Computed values

RbCd4P2As in R-3m by mBEEF → volume of the unit cell (hexagonal axes) 632.2 Å³, number of atoms in the cell 24
lead bismuth tantalum oxide Pb2BiTaO6 in Pmm2 by rev-vdW-DF2 → unit cell volume (10 atoms) 169.6 Å³
cadmium iron oxide Cd3FeO5 in P1 by r²SCAN+U → unit cell volume 122.9 Å³, number of atoms in the cell 9, volume per atom 13.66 Å³
In2Ga3AlAs5P in P1 by PET-MAD-S 1.6+D3(BJ) (machine-learned potential) → unit cell volume (12 atoms) 285.0 Å³